Simulation summary

At the PBEsol level, cubic CrCu$_{4}$In (space group F-43m) shows a ρ of 8.692 g/cm3, an avg. NN distance r$_{NN}$ of 2.557 Å, a unit cell dimension a of 6.852 Å and an average Cr-site bond length (16 nearest neighbors) of 2.872 Å.